Calculations on Zn2Si (space group Immm, No. 71) with PET-OMat-S (machine-learned potential) yield a min. optical phonon freq. at Γ (imag. as negative) of 82.35 1/cm.

With PET-OMAD-S+D3(BJ) (machine-learned potential), we obtain for SrCuBiSe3 (space group P21/m) a min. optical phonon freq. at Γ (imag. as negative) of 35.14 1/cm, an orientation-averaged phonon thermal conductivity at room temperature of 1.454 W/m·K and an orientation-averaged phonon thermal conductivity at room temperature for isotopically pure material of 1.459 W/m·K.

Calculations on CdPt2In (space group Pmm2, No. 25) with HISS yield a min. optical phonon freq. at Γ (imag. as negative) of 25.54 1/cm.

Calculations on MoRuNiAl (space group F-43m, No. 216) with DFT-PBEsol yield a min. optical phonon freq. at Γ (imag. as negative) of 121.0 1/cm.

With CAM-B3LYP, we obtain for K3In2Br5 (space group I4/mmm) (+1.12% shear strain between [110] and [001]) a min. optical phonon freq. at Γ (imag. as negative) of 18.20 1/cm.

With DFT-PBEsol, we obtain for Ca2VAsO7 (space group Cm, No. 8) (+0.5% uniaxial strain along [100]) a min. optical phonon freq. at Γ (imag. as negative) of 107.0 1/cm, an ε_∞ (isotropic average) of 3.402 and a directionally averaged long-wavelength refractive index of 1.845.

With DFT-HSE06, we obtain for TiNb7 (space group P4/mmm, No. 123) a min. optical phonon freq. at Γ (imag. as negative) of 101.7 1/cm.

Calculations on La3Ru2Zn4 (space group C2/m) with PET-OMat-S (machine-learned potential) yield a min. optical phonon freq. at Γ (imag. as negative) of 34.08 1/cm.

Calculations on InAlS3 (space group R3c, No. 161) (-1.5% uniaxial strain along [0001]) with DFT-r2SCAN yield a min. optical phonon freq. at Γ (imag. as negative) of 89.48 1/cm, an orientation-averaged phonon thermal conductivity at room temperature of 3.857 W/m·K, a lattice thermal conductivity κ_⊥ (normal to c) at room temperature of 3.520 W/m·K, a lattice thermal conductivity parallel to c (300 K) of 4.532 W/m·K and an orientation-averaged phonon thermal conductivity at room temperature for isotopically pure material of 3.864 W/m·K.

With MACE-MPA-0 (machine-learned potential), we obtain for KLiMgO2 (space group C2/m) a min. optical phonon freq. at Γ (imag. as negative) of 47.46 1/cm.

Calculations on CaNiSi (space group P4/nmm, No. 129) with DFT-PBEsol yield a min. optical phonon freq. at Γ (imag. as negative) of 108.9 1/cm.

Calculations on Sc2GeSe (space group R-3m) (+2.25% shear strain between [0001] and [1-100]) with SevenNet-l3i5 (machine-learned potential) yield a min. optical phonon freq. at Γ (imag. as negative) of 105.0 1/cm.